With PET-OMAD-S (machine-learned potential), we obtain for monoclinic In$_2$GaAlSb$_4$ in Pm, monoclinic a conventional cell volume of 252.4 Å³ and a number of formula units Z of 1.

With HSE12+SOC, we obtain for LaNiZnSi in R3m a unit cell volume (hexagonal axes, Z = 3) of 227.8 Å³ and a volume per atom of 18.98 Å³.

Calculations on Mg5Ga6O14 in C2/m with r2SCAN meta-GGA yield a volume of the conventional unit cell of 505.5 Å³ and a number of atoms in the cell of 50.

With r2SCAN meta-GGA, we obtain for Fe11Si5 in Pm-3m a unit cell volume (16 atoms) of 169.6 Å³.

With r2SCAN meta-GGA, we obtain for tetragonal BiThTe in P4/nmm, tetragonal a unit cell volume (6 atoms) of 189.2 Å³.

With r²SCAN+rVV10, we obtain for RbLiBeTe2 in I-4m2 a cell volume V (Z = 2) of 269.5 Å³.

With HSE03+SOC, we obtain for hexagonal HfZrCSb in P$\bar{6}$m2, hexagonal a unit cell volume (8 atoms) of 140.3 Å³.

Calculations on tetragonal CeZrSb in I4/mmm, tetragonal with r2SCAN meta-GGA yield a unit cell volume of 331.0 Å³ and a number of atoms in the cell of 12.